First-principles data

Formula & Case & Functional & Remark & Result \\
\hline
O_N at the Pd(001)/GaN(0001) interface & 1.42×10¹⁴ per cm² & HSE06 hybrid DFT & the reference site may not be converged; a lone dopant may differ; an idealized interface; the same calculation in r2SCAN failed its lab check on Si and Ge & ΔE_seg (GaN bulk → interface) -1.77 eV \\
B in place of Ga or In at the interface of In0.25Ga0.75N on GaN(0001) & 0.71×10¹⁴ per cm² & r2SCAN meta-GGA & - & ΔE_seg (GaN bulk → interface) -0.34 eV; ΔE_seg (In₀.₂₅Ga₀.₇₅N bulk → interface) 0.08 eV; change in the band discontinuities ΔEv and ΔEc (In₀.₂₅Ga₀.₇₅N minus GaN) 0.08 eV \\
Pt impurity at the Co site of the CoSi₂(001)/Si₀.₅Ge₀.₅(001) heterointerface & 1.62×10¹⁴ per cm² & HSE06 hybrid DFT & the contact is strongly strained; an idealized interface; the same calculation in r2SCAN failed its lab check & ΔE_seg (CoSi₂ bulk → interface) 0.23 eV \\
Ga_Si substitutional impurity at the NiSi(001)∥Si(001) interface & 0.56×10¹⁴ per cm² & r2SCAN meta-GGA & the contact is strongly strained; an idealized interface; this method failed its lab check & solute segregation energy ΔE_seg referenced to a bulk-like site in Si -1.05 eV; ΔE_seg (NiSi bulk → interface) -0.35 eV \\
Si(001)/ZrSi₂(010) heterointerface with Ga atoms occupying Si sites & 1.69×10¹⁴ per cm² & HSE06 hybrid DFT & the contact is strongly strained; the reference site may not be converged; a lone dopant may differ; an idealized interface; the same calculation in r2SCAN failed its lab check & solute segregation energy ΔE_seg referenced to a bulk-like site in Si -1.10 eV; ΔE_seg (ZrSi₂ bulk → interface) 0.14 eV; E(impurity in ZrSi₂) − E(impurity in Si) -1.24 eV \\
B in place of Ge at the interface of GeO2 on Ge(001) & 0.78×10¹⁴ per cm² & r2SCAN meta-GGA & an idealized interface; this method failed its lab check & solute segregation energy ΔE_seg referenced to a bulk-like site in Ge -2.09 eV \\
NiSi₀.₅Ge₀.₅(10-1)/Si₀.₅Ge₀.₅(111) interface with interstitial H & 1.88×10¹⁴ per cm² & r2SCAN meta-GGA & an idealized interface; this method failed its lab check & ΔE_seg (Si₀.₅Ge₀.₅ bulk → interface) -1.54 eV; ΔE_seg (NiSi₀.₅Ge₀.₅ bulk → interface) -0.71 eV; solute energy within NiSi₀.₅Ge₀.₅ referenced to that within Si₀.₅Ge₀.₅ -0.83 eV \\
interfacial C on Ge lattice sites at the Al(001)/Ge(001) contact & 1.55×10¹⁴ per cm² & r2SCAN meta-GGA & another sort of site lies lower; an idealized interface; this method failed its lab check & solute segregation energy ΔE_seg referenced to a bulk-like site in Ge -0.99 eV \\